Computed values

Y3CuGeS7 (#173), magnesium on the yttrium site (Mg_{Y})
functional: r2SCAN with HSE06 band edges
remark: further charges may be stable
no. of unpaired e⁻ (charge 0): 1
no. of unpaired e⁻ (charge -1): 0.00

CaBi2O4 (#12), bismuth self-interstitial (Bi_{i})
functional: r2SCAN with HSE06 band edges
remark: further charges may be stable
no. of unpaired e⁻ (charge +3): 0.00
no. of unpaired e⁻ (charge -1): 0.00
no. of unpaired e⁻ (charge -2): 1
no. of unpaired e⁻ (charge -3): 0.00

K3Ag3As2 (#166), silver on the potassium site (Ag_{K}), site 6c at 0 0 0.41
functional: r2SCAN+rVV10 with HSE06 band edges
no. of unpaired e⁻ (charge 0): 0.00
no. of unpaired e⁻ (charge -1): 1

Ca3AlP3 (#62), phosphorus monovacancy (V_{P}), site 4c at 0.24 0.25 0.63
functional: r2SCAN with HSE06 band edges
remark: further charges may be stable
no. of unpaired e⁻ (charge +3): 0.00
no. of unpaired e⁻ (charge +2): 1
no. of unpaired e⁻ (charge +1): 0.00

1:2 ordered perovskite barium magnesium niobate, nitrogen on the oxygen site (N_{O}), site 3e at 0.5 0 0
functional: r2SCAN with HSE06 band edges
no. of unpaired e⁻ (charge +2): 1
no. of unpaired e⁻ (charge +1): 0.00
no. of unpaired e⁻ (charge 0): 1
no. of unpaired e⁻ (charge -1): 0.00

CaAcAgTe3 (#11), calcium monovacancy (V_{Ca})
functional: r2SCAN+rVV10 with HSE06 band edges
no. of unpaired e⁻ (charge -1): 1
no. of unpaired e⁻ (charge -2): 0.00

InGa3N4 (P-43m), Ga vacancy
functional: r2SCAN with HSE06 band edges
remark: further charges may be stable
no. of unpaired e⁻ (charge +3): 0.00
no. of unpaired e⁻ (charge +1): 0.00
no. of unpaired e⁻ (charge 0): 3
no. of unpaired e⁻ (charge -1): 2
no. of unpaired e⁻ (charge -2): 1

6H-zinc sulfide, sulfur on the zinc site (S_{Zn}), site 2a at 0 0 0
functional: r2SCAN with HSE06 band edges
no. of unpaired e⁻ (charge +2): 0.00
no. of unpaired e⁻ (charge +1): 1
no. of unpaired e⁻ (charge 0): 0.00
no. of unpaired e⁻ (charge -1): 1
no. of unpaired e⁻ (charge -2): 0.00

3R-molybdenum diselenide, molybdenum self-interstitial (Mo_{i})
functional: r2SCAN+rVV10 with HSE06 band edges
no. of unpaired e⁻ (charge +3): 3
no. of unpaired e⁻ (charge +1): 1
no. of unpaired e⁻ (charge 0): 0.00

BaTeS3 (Pnma), Te vacancy
functional: r2SCAN+rVV10 with HSE06 band edges
no. of unpaired e⁻ (charge +2): 0.00
no. of unpaired e⁻ (charge +1): 1
no. of unpaired e⁻ (charge 0): 0.00
no. of unpaired e⁻ (charge -2): 0.00
no. of unpaired e⁻ (charge -4): 0.00

ZnWO3F2 (#63), chlorine on the oxygen site (Cl_{O}), site 8f at 0 0.16 0.11
functional: r2SCAN with HSE06 band edges
no. of unpaired e⁻ (charge +1): 0.00
no. of unpaired e⁻ (charge 0): 1

La(CN2)F (#63), nitrogen monovacancy (V_{N})
functional: r2SCAN with HSE06 band edges
no. of unpaired e⁻ (charge +1): 0.00
no. of unpaired e⁻ (charge 0): 1
no. of unpaired e⁻ (charge -2): 1

Sr2ZnPdO5 (#36), aluminum on the zinc site (Al_{Zn})
functional: r2SCAN with HSE06 band edges
remark: further charges may be stable
no. of unpaired e⁻ (charge +1): 0.00
no. of unpaired e⁻ (charge 0): 1

SrGaTaO5 (#15), silicon on the gallium site (Si_{Ga})
functional: r2SCAN with HSE06 band edges
remark: further charges may be stable
no. of unpaired e⁻ (charge +1): 0.00
no. of unpaired e⁻ (charge 0): 1

BaZnO2 (barium zincate) (#152), lithium on the zinc site (Li_{Zn})
functional: r2SCAN with HSE06 band edges
no. of unpaired e⁻ (charge +1): 0.00
no. of unpaired e⁻ (charge 0): 1
no. of unpaired e⁻ (charge -1): 0.00

andalusite (Al2SiO5), aluminum on the silicon site (Al_{Si})
functional: r2SCAN with HSE06 band edges
no. of unpaired e⁻ (charge +1): 0.00
no. of unpaired e⁻ (charge 0): 1
no. of unpaired e⁻ (charge -1): 0.00